Simulation summary

When Ga2Al2P3Sb (C2) is calculated with LDA, the unit-cell volume is 346.6 Å³ and the number of formula units Z is 2.
We ran r²SCAN on VO (P63/mmc) and found that its cell volume (4 atoms) is 39.00 Å³ and its volume per atom is 9.750 Å³.